Ge11Si18As3 (space group P1) by r2SCAN meta-GGA -> cell volume (32 atoms) 683.5 Å³, volume per atom 21.36 Å³
La2SbTe (space group Cmme) by PET-MAD-S 1.6 (machine-learned potential) -> cell volume 1108 Å³, number of atoms in the cell 32
HfSe2 (space group Fddd) by SG4 -> cell volume (Z = 24) 1778 Å³, volume per atom 24.70 Å³
TeOF2 (space group P1) by r2SCAN+D3(BJ) -> cell volume 59.93 Å³, number of atoms in the cell 4
CaMgPtGaO6 (space group R3) by r2SCAN meta-GGA -> cell volume (hexagonal axes) 326.8 Å³, number of formula units Z 3
ZnPt3O7 (space group Pmn21) by r2SCAN meta-GGA -> cell volume 262.7 Å³, number of formula units Z 2
TiNb2Al (space group P42/mmc) by BEEF-vdW -> cell volume (Z = 2) 138.3 Å³, volume per atom 17.28 Å³
IrTl2SbO8 (space group Cmmm) by SCAN+rVV10 -> cell volume (Z = 2) 308.8 Å³
Fe5Co (space group P2/m) by MACE-MPA-0 (machine-learned potential) -> cell volume (Z = 1) 70.86 Å³
BaSrCa4O6 (space group C2/m) by r2SCAN meta-GGA -> cell volume (Z = 2) 374.0 Å³, volume per atom 15.58 Å³
V2Se3 (space group C2/c) by r2SCAN meta-GGA -> cell volume (Z = 4) 400.0 Å³
Sc4AlBN6 (space group P3m1) by r2SCAN meta-GGA -> cell volume (12 atoms) 149.5 Å³
Fe7Al3 (space group R-3m) by r2SCAN meta-GGA -> cell volume (hexagonal axes) 366.9 Å³, number of atoms in the cell 30
NaCl-type SrO by r2SCAN+D3(BJ) -> cell volume (Z = 4) 136.5 Å³
Al3SbAs2O12 (space group C2) by SevenNet-l3i5 (machine-learned potential) -> cell volume 541.0 Å³, number of atoms in the cell 36, volume per atom 15.03 Å³
Nb2Mn9Ge8 (space group Pnma) by r2SCAN meta-GGA -> cell volume (Z = 4) 1113 Å³, volume per atom 14.64 Å³
RbGaSe2 (space group I-42d) by r2SCAN+rVV10 -> cell volume 471.5 Å³, number of formula units Z 4
CaIr2In7 (space group I4/mmm) by PET-OMat-S (machine-learned potential) -> cell volume 470.8 Å³, number of formula units Z 2
Y3InAs4 (space group Pm-3m) by r2SCAN meta-GGA -> cell volume (Z = 1) 197.0 Å³
In5Sn2 (space group C2/m) by r2SCAN meta-GGA -> cell volume (14 atoms) 373.8 Å³
Li14Si3O13 (space group C2) by r2SCAN meta-GGA -> cell volume (Z = 2) 541.2 Å³
Cr2PdCu (space group P4/mmm) by HSE12 (remark: doubtful: it relaxed to a cell whose proportions differ from the given one's by over 8%) -> cell volume (Z = 1) 59.72 Å³, volume per atom 14.93 Å³
KAl(CO3)2 (space group C2/c) by r2SCAN+rVV10 -> cell volume 434.4 Å³, number of formula units Z 4
AgSn2 (space group Fm-3m) by GGA-PBE -> cell volume 315.3 Å³, number of atoms in the cell 12